DFT results

r2SCAN+U+rVV10 gives CoBr2·6H2O (C2/m) a gap slope with pressure of 13.8 meV/GPa, a computed gap slope with log volume of -0.29 eV, a computed least direct gap slope with log volume of -0.29 eV, a log moment slope with log volume of 0.00 and a hydrostatic bulk modulus of 20.8 GPa.
r2SCAN+U predicts that Y3VO6 (R-3) has a gap slope with pressure of 2.4 meV/GPa, a computed gap slope with log volume of -0.39 eV, a computed least direct gap slope with log volume of -0.49 eV, a log moment slope with log volume of 0.11 and a hydrostatic bulk modulus of 158 GPa.
r2SCAN meta-GGA gives AgTiTeO6 (C2/c) a gap slope with pressure of 5.2 meV/GPa, a computed gap slope with log volume of -0.42 eV, a computed least direct gap slope with log volume of -1.03 eV, a log moment slope with log volume of 0.07 and a hydrostatic bulk modulus of 80.6 GPa.
r2SCAN meta-GGA predicts that Al2Ge2O7 (P2_1/c) has a gap slope with pressure of 41.6 meV/GPa, a computed gap slope with log volume of -5.36 eV, a computed least direct gap slope with log volume of -5.25 eV and a hydrostatic bulk modulus of 129 GPa.